Task: estimate the r2SCAN+rVV10 result for a film of TiSi2(001) [Cmcm] on tetragonal ScVO4(101) (remark: this method failed a lab check: work of separation).
Answer: work of separation 0.98 J/m²

Task: estimate the r2SCAN+rVV10 result for a film of cubic GaSb(110) on orthorhombic Ca2SiO4(100).
Answer: work of separation 0.40 J/m², shortest distance across 1.95 Å and interface dipole 1.56 eV